First-principles data

r2SCAN+U gives ZnCo3F8 (space group C222) a root-mean-square displacement of fluorine atoms along a at 298 K of 0.119 angstrom, an RMS atomic displacement (F, b axis, 298 K) of 0.109 angstrom and a F c-axis RMS displacement at 298 K of 0.111 angstrom. r2SCAN+rVV10 predicts that Cu(001) on Zr-ended Zr2SnC(0001) (211 MAX structure) has an interfacial cleavage energy of 3.68 J/m2, an interfacial work of adhesion (bounded above by 2γ of the metal) of 3.68 J/m2, a contact angle θ of 34.5 degrees and an interlayer distance at the interface of 2.32 angstrom.